{"formula": "InP/In0.1875Al0.6875Ga0.125As on InP(001)", "xc": "HSE06 + spin-orbit coupling", "conduction band offset Ec(In0.1875Al0.6875Ga0.125As) − Ec(InP) [eV]": 0.505, "valence band offset Ev(InP) − Ev(In0.1875Al0.6875Ga0.125As) [eV]": -0.186, "calculated Eg(InP) [eV]": 1.384, "calculated Eg(In0.1875Al0.6875Ga0.125As) [eV]": 1.703}
{"formula": "interface of In0.6875Al0.1875Ga0.125P with aluminum arsenide, (110) orientation, at the in-plane lattice constant of GaAs", "xc": "HSE06 + spin-orbit coupling", "conduction band offset Ec(AlAs) − Ec(In0.6875Al0.1875Ga0.125P) [eV]": -0.066, "valence band offset Ev(In0.6875Al0.1875Ga0.125P) − Ev(AlAs) [eV]": 0.072, "calculated Eg(In0.6875Al0.1875Ga0.125P) [eV]": 1.963, "calculated Eg(AlAs) [eV]": 1.969}